First-principles data

Crystal, Space group, Theory, Result
HfNbO4, I41md, SevenNet-l3i5 (machine-learned potential), unit cell volume 301.7 Å³; number of formula units Z 4; volume per atom 12.57 Å³
Mg3PoSe2, I-4m2, r2SCAN+rVV10, unit cell volume (Z = 2) 349.7 Å³; volume per atom 29.14 Å³
Ba2InPbP, P21/m, PET-MAD-S 1.6 (machine-learned potential), unit cell volume 377.8 Å³; number of atoms in the cell 10
Ga2AlP3, I-4m2, PBE, unit cell volume (12 atoms) 250.2 Å³